Simulation summary

Compound  Space group  Case  measured  Theory  Result
Ga₃Zn₄Ag  C2/m, #12  -  -  DFT-r2SCAN  hyperbolic bandwidth 0.00 eV; average interband ε₂ between 800 and 2500 nm 61
V₃Si/Si(110) metal-semiconductor junction, with segregated Sb  -  -  -  DFT-r2SCAN  interfacial energy γ 0.78 J/m2
6R-TaSe₂  -  uniaxial strain ε = +1% along [112̄0]  unstrained TaSe2 (phase not stated): band gap = 0 eV (a metal, no gap)  rev-vdW-DF2  theoretical band gap 0.00 eV
Ra2AcNbO6  C2/m  -  -  DFT-r2SCAN  energy above the convex hull 0.0 meV atom⁻¹; cohesive energy 6.18 eV atom⁻¹; volumetric mass density 8.30 g/cc; ΔH_f (incl. SOC) -3.188 eV atom⁻¹
CdK₄As₂  R3̄m, #166  -  -  r2SCAN+rVV10  root-mean-square displacement of K along one axis at 298 K 0.181 Å; root-mean-square displacement of Cd along one axis at 298 K 0.152 Å; root-mean-square displacement of As along one axis at 298 K 0.150 Å
UNaS₄  R3̄m, #166  -  -  MS-PBEl  theoretical band gap 0.00 eV
I41/a BaMoO4(101) on P42/mnm SnO2(101)  -  -  -  r2SCAN+rVV10  work of interfacial separation 1.00 J/m2; smallest cross-interface atomic separation 2.09 Å; interface dipole Δ -2.28 eV
GaZn₂Rh₆Hf₃  Immm, #71  5 GPa  -  PET-OMAD-S (machine-learned potential)  cell volume per atom 14.5 A^3/atom